Calculated properties

When Si: silicon with 2 B and 1 Pt added, and 1 Si removed, in charge state −2, structure 6ad469 is calculated with PBEsol, the energy relative to the initial configuration is -0.97 eV.